Crystal & Space group & System & Functional & Remark & ΔH$_f$ (E$_F$ = E$_{VBM}$ + E$_g$/2) [eV] \\
\hline
TlAgTe & Pnma & antisite Tl on the Ag sublattice, in the growth regime where the defect forms most readily & r2SCAN+rVV10 with HSE06 band edges & further charges may be stable & 0.66 \\
chalcopyrite-type zinc silicon phosphide & - & antisite Si on the Zn sublattice, in the growth regime where the defect forms most readily & r2SCAN with HSE06 band edges & - & 0.82 \\